Formula & Symmetry & Case & Method & Remark & Result \\
\hline
Ce2SiBr2 & R-3m & - & r2SCAN+rVV10 & - & energy offset ΔE to the next same-spin valence band 0.00 eV \\
LaFePdSi2 & I-4m2, #119 & - & r²SCAN & - & PDOS(E_F) of lanthanum 5d orbitals per eV per atom of La 0.51; PDOS(E_F) of lanthanum 4f orbitals per eV per atom of La 0.044; PDOS(E_F) of iron 3d orbitals per eV per atom of Fe 0.91; PDOS(E_F) of palladium 4d orbitals per eV per atom of Pd 0.15; PDOS(E_F) of silicon 3p orbitals per eV per atom of Si 0.17 \\
NiRhIr4 & P4/mmm, #123 & - & r²SCAN & - & real dielectric function ε_1(633 nm) -27; optical dielectric constant (imaginary part, 633 nm) 36 \\
LaAlTe2 & Pm & - & r2SCAN with spin–orbit coupling & The undoped crystal's own electrons and holes change the coefficient by 10 μV/K or more up to 10¹⁸ per cm³ at 600 K and up to 10¹⁹ at 900 K, and the second set's often at heavier doping and lower temperature too. Those values hang on the gap, and on giving electrons and holes the same relaxation time. r2SCAN usually makes a gap too narrow. HSE06 gives these bands a gap of 0.56 eV & intrinsic S at room temperature along the principal axis with the smallest σ 159 uV/K; intrinsic S at T = 600 K along the principal axis with the smallest σ 24 uV/K; intrinsic S at T = 900 K along the principal axis with the smallest σ -1 uV/K \\
Na2AuInCl6 & P1, #1 & - & r2SCAN+rVV10 & - & computed SOC-corrected minimum direct gap 3.26 eV \\
Ta3Os & Pm-3n, #223 & spin-orbit: if heavy & the bands' velocities (r2SCAN, with PBEsol's spin-orbit correction) & - & plasma frequency (r2SCAN, with any SOC correction) 4.39 eV \\
LiIr4Al3(100) slab & I4/mmm, #139 & - & r²SCAN & on (100), O next to Ir and Li, H to Ir & E_a(H2O* dissociation, r2SCAN) 0.37 eV; DFT-r2SCAN transition-state energy for bond cleavage in H2O -0.211 eV \\
MgVF6 & P-1 & - & r2SCAN+U & - & electron effective mass m* 21.00 mₑ \\
CaHfSiO5 & C2/c & (100) surface, ending in O over O and CaHfSiO, from the bulk band edges & r²SCAN & - & conduction band minimum below the vacuum level 1.7 eV \\
AuAg2In & I4/mmm, #139 & - & PBEsol & - & V/N 18 A^3/atom \\
Pm-3m TmTl (111)/Fm-3m Au (111) junction, fit 2 & - & - & r2SCAN+rVV10 & - & W_sep 2.45 J/m^2; shortest interfacial contact distance 2.79 Å; V_CPD -2.42 eV \\
CsBaVS4 & Pnma, #62 & - & r2SCAN and r2SCAN+rVV10 & - & highest polar LO phonon frequency 530 cm-1 \\
Cu2Sn & Pnma & - & r²SCAN & - & DOS within ~0.4 eV of E_F 0.289 states/eV per atom \\
PoGa2Se4 & I4/m & (100) surface, 11.3 Å film & PBEsol & - & surface ionization potential 5.4 eV \\
AgV3O8 & P2_1/m, #11 & - & DD-RSH-CAM with spin-orbit coupling & - & computed DD-RSH-CAM direct–fundamental gap difference E_g,dir − E_g 0.06 eV \\
sarcopside-type tribasic magnesium phosphate & - & - & r²SCAN & - & frequency of the most intense IR-active phonon 1078 cm-1; I_IR of the strongest band 1474 km/mol; total IR intensity 7698 km/mol; highest polar LO phonon frequency 1187 cm-1 \\
Na2MgP2O7 & R32, #155 & - & r2SCAN with spin–orbit coupling & - & spin-orbit-induced spin splitting in the valence band 0.00 meV; SOC-induced conduction-band spin splitting 0.00 meV \\
Cs2MgGeS4 & I-42m, #121 & - & PET-MAD-S 1.6 (machine-learned potential) & - & ΔE_f -1.2 eV atom⁻¹ \\
Zr2CoAs & Amm2 & - & r²SCAN & - & net magnetization 0.0 μB per atom \\
KHo2CuSe4 & Cmcm, #63 & at T = 600 K & r2SCAN+rVV10 & - & median heat-carrier MFP 14 nm; median group velocity of heat-carrying phonons 1.8 km/s; median phonon lifetime (heat-carrying modes) 7.0 ps \\
SO3 & P21/c & +6.75% shear strain between [001] and [010] & optB88-vdW & - & electron effective mass m* 1.36 mₑ \\
BaLaMg2 & P4/mmm, #123 & - & r²SCAN & - & saturation magnetization 0.018 T; spin polarization at the Fermi level -21 % \\
LiAsBr4 & C2/c, #15 & - & HSE06 & - & computed minimum direct band gap 3.41 eV; computed SOC-corrected band gap 3.28 eV \\
Sr2Cu3P4 & Ibam, #72 & - & r²SCAN & - & C11 149 GPa; C12 49.6 GPa; C13 51.0 GPa; C22 137 GPa; C23 54.6 GPa; C33 122 GPa \\
dihafnium sulfide & P6_3/mmc, #194 & +2.4% uniaxial deformation along [11-20], cell otherwise fixed & r²SCAN & without LO-TO splitting & highest phonon wavenumber at q = 0 (without LO–TO splitting) 305 cm-1 \\
CaCu2In9 & I4_1/amd, #141 & - & r²SCAN & - & Fermi-level density of states 0.33 per eV per atom \\
Nb4O5 & P4_2/nmc, #137 & Bi replacing Nb (BiNb), 1 of 16 replaced & r2SCAN+SOC & - & DOS within ~0.4 eV of E_F 0.309 states/eV per atom \\
NaBa4Sb3O12 & Im-3m, #229 & - & r²SCAN & - & distance between the nearest antimony and oxygen atoms 1.89 Å; distance between the nearest sodium and oxygen atoms 2.26 Å; distance between the nearest barium and oxygen atoms 2.93 Å \\
Li2PtO3 & C2/m & +2.25% uniaxial strain along [100], other dimensions held & HLE16 & - & mean electronic dielectric constant ε_∞ 5.280; polarization-averaged long-wavelength refractive index 2.298 \\
fergusonite yttrium niobate & - & Fe replacing Nb (FeNb) & r2SCAN with HSE06 band edges & - & ZPL (e⁻ capture at q = -1) 3.14 eV; reorganisation energy λ for electron capture by a centre of charge -1 1.32 eV; mean phonon energy of the q → q − 1 electron-capture transition with q = -1 70 meV; lower bound on the Huang–Rhys factor S for electron capture in charge state -1 19.1; classical ΔE_b for nonradiative electron capture at charge -1 0.62 eV; PL band maximum ħω_max for radiative capture of a CBM electron in charge state -1 1.81 eV \\
Sr3YFe4Sn12 & Pm-3n & double counting: fixed, bands: pbesol, kelvin: 600 & PBEsol+DMFT at 600 K with a fixed double counting, paramagnetic & - & band gap of the paramagnetic state from DMFT 0.0 eV; effective mass enhancement from dynamical mean-field theory 2.20; DMFT electronic specific heat coefficient per formula unit 115.3 mJ/(mol K²); largest dynamically screened local magnetic moment along a single axis in the paramagnetic phase (DMFT) 1.15 μB; maximum DMFT instantaneous local moment √⟨m_z²⟩ 2.00 μB \\
HfTi2S6 & P-31m & - & r2SCAN+D3(BJ) & - & lattice constant a 6.030 Å; c-axis lattice parameter 5.747 Å; density 4.282 g/cc; nearest-neighbor distance averaged over all atoms 2.440 Å \\